Calculated properties

compound & space group & functional & remark & mixing enthalpy with respect to C2/m FeNb$_{2}$S$_{6}$ and C2/m FeNb$_{2}$Te$_{6}$ [meV/atom] \\
\hline
monoclinic FeNb$_{2}$STe$_{5}$ & Cm, No. 8 & rVV10 & doubtful: the cell and its end members may not have kept one structure & 25.46 \\